Computed values

tetragonal ZrVC2 [No. 123] by PBE -> unit cell volume 44.58 Å³, number of formula units Z 1
orthorhombic CaF2 by vdW-DF-C09 -> unit cell volume (Z = 4) 146.2 Å³
triclinic InGa3Te4I4 [No. 1] by rVV10 -> unit cell volume 440.2 Å³, number of formula units Z 1
rhombohedral GeAsTe [No. 166] by vdW-DF3-opt2 -> volume of the conventional unit cell (hexagonal axes) 493.9 Å³, number of atoms in the cell 18